First-principles data

Task: estimate the PET-OMat-S+D3(BJ) (machine-learned potential) result for MgZnSe2 in Pmn21.
Answer: cell volume 194.8 Å³ and number of formula units Z 2

Q: What does r²SCAN+rVV10 give for LaRh$_{2}$Ge$_{2}$ in I4/mmm?
A: The cell volume is 184.7 Å³ and the number of atoms in the cell is 10.